First-principles data

r2SCAN gives Ba4Ga3Si in Pmm2, no. 25 an energy above the hull (EAH) of 35 meV/atom, a cohesive energy Ec of 3.14 eV atom⁻¹, a density of states at the Fermi level of 0.40 per eV per atom, an unrenormalized Sommerfeld coefficient γ0 of 7.60 mJ/(mol K²) and a volumetric mass density of 4.69 g/cm^3.
r2SCAN gives AgNiS2 in R-3m, no. 166 an energy above the hull (EAH) of 43 meV/atom, a cohesive energy Ec of 3.65 eV atom⁻¹, a density of states at the Fermi level of 0.51 per eV per atom, an unrenormalized Sommerfeld coefficient γ0 of 4.84 mJ/(mol K²) and a volumetric mass density of 5.38 g/cm^3.
PBEsol+DMFT gives TiAgCuSn in F-43m, no. 216 (on the lattice of TiRhCuSn) a coefficient of the T-linear term in the electronic heat capacity of 7.116 mJ/(mol K²).
r2SCAN gives CuScSeS in C2/m, no. 12 a Cv (T = 50 K) of 26.0 J/(mol K), a Cv (T = 100 K) of 59.2 J/(mol K), a Cv (T = 200 K) of 85.2 J/(mol K), a Cv (T = 298 K) of 92.8 J/(mol K), a Cv (T = 600 K) of 98.0 J/(mol K) and a Cv (T = 1000 K) of 99.2 J/(mol K).
r2SCAN gives shandite-type Co3In2S2 a theoretical density at a temperature of 300 K of 6.92 g/cm^3, a bulk modulus without zero-point or thermal effects of 87 GPa, an inverse compressibility at 0 K of 84 GPa, an inverse compressibility at room temperature of 80 GPa, a Cp at room temperature of 162.4 J/(mol K) and a heat capacity per unit mass at room temperature of 0.345 J/(g K).
r2SCAN predicts that SrPdIn3 in I4mm has an energy above the hull (EAH) of 27 meV/atom, a cohesive energy Ec of 3.21 eV atom⁻¹, a density of states at the Fermi level of 0.43 per eV per atom, an unrenormalized Sommerfeld coefficient γ0 of 5.00 mJ/(mol K²) and a volumetric mass density of 6.95 g/cm^3.
r2SCAN gives Sr2Pt4Ga3P in P-4m2 an energy above the hull (EAH) of 64 meV/atom, a cohesive energy Ec of 4.75 eV atom⁻¹, a density of states at the Fermi level of 0.41 per eV per atom, an unrenormalized Sommerfeld coefficient γ0 of 9.6 mJ/(mol K²), a volumetric mass density of 10.26 g/cm^3 and an energy of formation including the spin-orbit interaction of -0.904 eV atom⁻¹.
r2SCAN gives Yb3Ir3Ga8 in Immm an energy above the hull (EAH) of 77 meV/atom, a cohesive energy Ec of 4.23 eV atom⁻¹, a density of states at the Fermi level of 0.89 per eV per atom, an unrenormalized Sommerfeld coefficient γ0 of 29.5 mJ/(mol K²), a volumetric mass density of 11 g/cm^3 and an energy of formation including the spin-orbit interaction of -0.655 eV atom⁻¹.
r2SCAN predicts that Ba2Pd6AlGe in C2/m, no. 12 has an energy above the hull (EAH) of 73 meV/atom, a cohesive energy Ec of 4.28 eV atom⁻¹, a density of states at the Fermi level of 0.36 per eV per atom, an unrenormalized Sommerfeld coefficient γ0 of 8.6 mJ/(mol K²) and a volumetric mass density of 7.68 g/cm^3.
r2SCAN gives NbCoAl in P-62m, no. 189 an energy above the hull (EAH) of 106 meV/atom, a cohesive energy Ec of 5.26 eV atom⁻¹, a density of states at the Fermi level of 0.15 per eV per atom, an unrenormalized Sommerfeld coefficient γ0 of 1.08 mJ/(mol K²) and a volumetric mass density of 6.92 g/cm^3.
r2SCAN predicts that Sc2ZnAl3 in Fmmm, no. 69 has an energy above the hull (EAH) of 16 meV/atom, a cohesive energy Ec of 3.88 eV atom⁻¹, a density of states at the Fermi level of 0.43 per eV per atom, an unrenormalized Sommerfeld coefficient γ0 of 6.06 mJ/(mol K²) and a volumetric mass density of 3.64 g/cm^3.
a learned potential, harmonic, at constant volume, without any electrons' part, on a structure that the potential relaxed and DFT didn't gives Rh4GeSb3 in Pm a harmonic heat capacity at 298 K by a learned potential of 188.8 J/(mol K).
PBEsol+DMFT gives Zr4TiCrN6 in C2/m a coefficient of the T-linear term in the electronic heat capacity of 32.22 mJ/(mol K²).
r2SCAN predicts that Ni4AlGe3 in Cm, no. 8 has an energy above the hull (EAH) of 51 meV/atom, a cohesive energy Ec of 4.55 eV atom⁻¹, a density of states at the Fermi level of 0.46 per eV per atom, an unrenormalized Sommerfeld coefficient γ0 of 8.64 mJ/(mol K²) and a volumetric mass density of 7.57 g/cm^3.
PBEsol+DMFT predicts that LuCu2O4 in I4_1/a, no. 88 has a coefficient of the T-linear term in the electronic heat capacity of 21.140 mJ/(mol K²).
r2SCAN predicts that YWN3 in Ama2, no. 40 has a Cv (T = 50 K) of 17.5 J/(mol K), a Cv (T = 100 K) of 42.0 J/(mol K), a Cv (T = 200 K) of 73.5 J/(mol K), a Cv (T = 298 K) of 91.5 J/(mol K), a Cv (T = 600 K) of 113.5 J/(mol K) and a Cv (T = 1000 K) of 120.0 J/(mol K).
r2SCAN predicts that ordered Sc2BiAs0.5P0.5 in P2/m, no. 10 has an energy above the hull (EAH) of 41 meV/atom, a cohesive energy Ec of 4.57 eV atom⁻¹, a density of states at the Fermi level of 0.22 per eV per atom, an unrenormalized Sommerfeld coefficient γ0 of 2.04 mJ/(mol K²), a volumetric mass density of 6.33 g/cm^3 and an energy of formation including the spin-orbit interaction of -1.201 eV atom⁻¹.
PBEsol+DMFT predicts that Ir3Co (100) in I4/mmm, no. 139 (3.7 Å film) has a coefficient of the T-linear term in the electronic heat capacity of 89.08 mJ/(mol K²).
PBEsol+DMFT predicts that Ti3Mo2 in I4/mmm, no. 139 has a coefficient of the T-linear term in the electronic heat capacity of 23.905 mJ/(mol K²). Experiment gives Ti0.6Mo0.4 (alloy, Im-3m) a Sommerfeld coefficient of 6.1 mJ/(mol K²) (quenched, nominal composition, low-temperature specific heat).
PET-OMAD-S (machine-learned potential) gives ordered Ga0.2Al0.8Sb in I-4m2, no. 119 a lowest optical-branch frequency at the BZ center (negative for an imaginary mode) of 48.69 cm^-1, a directionally averaged linear coefficient of thermal expansion (CTE) at room temperature of 1.926 10⁻⁶/K, a heat-capacity-weighted average of the mode Grüneisen parameters at room temperature of 0.210, a molar heat capacity at constant pressure and 300 K of 45.92 J/(mol K) and a standard entropy at 298.15 K of 69.70 J/(mol K).
r2SCAN gives CaCu5 in P6/mmm an energy above the hull (EAH) of 0.0 meV/atom, a cohesive energy Ec of 3.71 eV atom⁻¹, a density of states at the Fermi level of 0.38 per eV per atom, an unrenormalized Sommerfeld coefficient γ0 of 5.40 mJ/(mol K²) and a volumetric mass density of 6.72 g/cm^3.
r2SCAN, quasi-harmonic to first order, at constant pressure, with the electrons' part, if any gives Ti3B4N in R-3m a heat capacity at constant pressure at room temperature (r2SCAN) of 128.8 J/(mol K).
PBEsol+DMFT gives PtNi2Pb in I-4m2, no. 119 a coefficient of the T-linear term in the electronic heat capacity of 11.548 mJ/(mol K²).
r2SCAN gives L12 trititanium aluminide (Ti3Al) in Pm-3m, no. 221 an energy above the hull (EAH) of 28 meV/atom, a density of states at the Fermi level of 0.95 per eV per atom, an unrenormalized Sommerfeld coefficient γ0 of 8.96 mJ/(mol K²) and a volumetric mass density of 4.27 g/cm^3. In experiments on Ti3Al (α2, DO19, P63/mmc), the density is 4.3 g/cm³.
r2SCAN+U predicts that Cu2MnTeO6 in R3, no. 146 has an energy above the hull (EAH) of 69 meV/atom, a density of states at the Fermi level of 0.12 per eV per atom, an unrenormalized Sommerfeld coefficient γ0 of 2.9 mJ/(mol K²), a volumetric mass density of 6.15 g/cm^3 and an energy of formation including the spin-orbit interaction of -1.187 eV atom⁻¹.
PBEsol predicts that In5P3As2 in I-4m2 has a lowest optical-branch frequency at the BZ center (negative for an imaginary mode) of 43.62 cm^-1, a directionally averaged linear coefficient of thermal expansion (CTE) at room temperature of 4.028 10⁻⁶/K, a heat-capacity-weighted average of the mode Grüneisen parameters at room temperature of 0.517, a molar heat capacity at constant pressure and 300 K of 231.5 J/(mol K) and a standard entropy at 298.15 K of 357.8 J/(mol K).
r2SCAN gives BaSi7P10 in P1, no. 1 a Cv (T = 50 K) of 63 J/(mol K), a Cv (T = 100 K) of 164 J/(mol K), a Cv (T = 200 K) of 302 J/(mol K), a Cv (T = 298 K) of 367 J/(mol K), a Cv (T = 600 K) of 425 J/(mol K) and a Cv (T = 1000 K) of 441 J/(mol K).
r2SCAN gives Ag4GeP10 in R3m, no. 160 a Cv (T = 50 K) of 94 J/(mol K), a Cv (T = 100 K) of 183 J/(mol K), a Cv (T = 200 K) of 284 J/(mol K), a Cv (T = 298 K) of 326 J/(mol K), a Cv (T = 600 K) of 360 J/(mol K) and a Cv (T = 1000 K) of 369 J/(mol K).
r2SCAN predicts that Mg5Si2O8F2 in P2_1/c, no. 14 has a Cv (T = 50 K) of 17 J/(mol K), a Cv (T = 100 K) of 87 J/(mol K), a Cv (T = 200 K) of 219 J/(mol K), a Cv (T = 298 K) of 294 J/(mol K), a Cv (T = 600 K) of 379 J/(mol K) and a Cv (T = 1000 K) of 406 J/(mol K).
r2SCAN gives Fe2RuSi in P4mm, no. 99 an energy above the hull (EAH) of 87 meV/atom, a cohesive energy Ec of 5.34 eV atom⁻¹, a density of states at the Fermi level of 0.78 per eV per atom, an unrenormalized Sommerfeld coefficient γ0 of 7.32 mJ/(mol K²) and a volumetric mass density of 8.37 g/cm^3.
r2SCAN gives Y2HfN3 in P-3m1 an energy above the hull (EAH) of 9 meV/atom, a cohesive energy Ec of 6.80 eV atom⁻¹, a density of states at the Fermi level of 0.18 per eV per atom, an unrenormalized Sommerfeld coefficient γ0 of 2.58 mJ/(mol K²), a volumetric mass density of 8.22 g/cm^3 and an energy of formation including the spin-orbit interaction of -1.968 eV atom⁻¹.
r2SCAN predicts that Cu6Sn5 with Ni substituted for 4 of the 12 Cu atoms and Al for 1 of the 10 Sn atoms has a relative formation volume of -7.55 %, an enthalpy of formation of -0.152 eV/atom and an E(compound) − E(competing phases) of 0.011 eV/atom.